First-principles data

monoclinic La3Ge2Cl3 (#12) was studied in r2SCAN+rVV10, where its unit cell volume equals 407.4 Å³, its number of atoms in the cell equals 16 and its volume per atom equals 25.46 Å³.
Within SevenNet-0 (machine-learned potential), monoclinic Ag3ReF7 (#8) is found to have a unit cell volume (Z = 2) of 360.5 Å³ and a volume per atom of 16.39 Å³.
Within r2SCAN+D3(BJ), trigonal Pt2Se3S (#164) is found to have a unit cell volume of 245.9 Å³ and a number of atoms in the cell of 12.
Within HSEsol, BaMg5Sb4 (R3m) is found to have a unit cell volume (hexagonal axes) of 913.2 Å³, a number of formula units Z of 3 and a volume per atom of 30.44 Å³.
Within PBE, ZrTiSi2 (Pmn21) is found to have a unit cell volume (8 atoms) of 130.8 Å³ and a volume per atom of 16.35 Å³.
L12 MnPd3 (Pm-3m) was studied in PET-OMat-S (machine-learned potential), where its unit cell volume (Z = 1) equals 60.23 Å³.
rhombohedral Ga4O5 (#166) was studied in r2SCAN, where its unit cell volume (hexagonal axes, 27 atoms) equals 314.8 Å³.
Within MACE-MPA-0 (machine-learned potential), Al2In2GaP3As2 (Pm) is found to have a unit cell volume of 481.8 Å³ and a number of formula units Z of 2.